Calculations on the (010) face of SrFe(PO₄)F₂ [P2₁/c, monoclinic] (O termination above Sr) with r²SCAN+U yield a displacement of surface oxygen atoms away from the middle of the slab of 0.03 angstrom. Calculations on the (20-1) surface of Ba2SrCaSe4 [P2/m] (ending in half a plane of Ba over Se) with r²SCAN+rVV10 yield a displacement of surface barium atoms away from the middle of the slab of -0.04 angstrom. With r2SCAN, we obtain for the (010) surface of InAlN2 [Pmc21] (ending in InN over Al) a displacement of surface nitrogen atoms away from the middle of the slab of -0.01 angstrom and a displacement of surface indium atoms away from the middle of the slab of -0.22 angstrom. With r2SCAN, we obtain for the (001) face of LaGa₂Al₂ [I4/mmm, tetragonal] (half a plane of La termination above Ga) a displacement of surface lanthanum atoms away from the middle of the slab of -0.38 angstrom. Calculations on the (101) face of MnP-type RhSi (Si termination above Si and 2 Rh) with r2SCAN yield a displacement of surface silicon atoms away from the middle of the slab of -0.11 angstrom. With r2SCAN, we obtain for the (112̄4) face of AgSbTeO₆ [P3̄1c, trigonal] (O termination above AgSbTeO₄) a displacement of surface oxygen atoms away from the middle of the slab of 0.27 angstrom. Calculations on the (112̄0) face of Cs₃(B₁₂H₁₂)Cl [R3̄m, rhombohedral] (half a plane of Cs termination above 2 H) with r2SCAN yield a displacement of surface cesium atoms away from the middle of the slab of -0.32 angstrom. With r2SCAN, we obtain for the (101) surface of Y2AlGe3 [Pnma] (ending in Y over Al and Ge) a displacement of surface yttrium atoms away from the middle of the slab of -0.17 angstrom. With r2SCAN, we obtain for the (001) face of Sc₂RuSi₂ [C2/m, monoclinic] (Sc termination above Si) a displacement of surface scandium atoms away from the middle of the slab of -0.03 angstrom. Calculations on the (011̄2) face of ordered Zr₀.₅Ti₀.₅F₃ [R3̄m, rhombohedral] (F termination above ZrTiF₄) with r²SCAN+U yield a displacement of surface fluorine atoms away from the middle of the slab of -0.03 angstrom. Calculations on the (101̄4) face of RbCeSe₂ [R3̄m, rhombohedral] (Se termination above RbCe) with r²SCAN+rVV10 yield a displacement of surface selenium atoms away from the middle of the slab of -0.03 angstrom. With r2SCAN, we obtain for the (010) face of LiMgAsO₄ [Pnma, orthorhombic] (half a plane of Li termination above O) a displacement of surface lithium atoms away from the middle of the slab of -0.08 angstrom.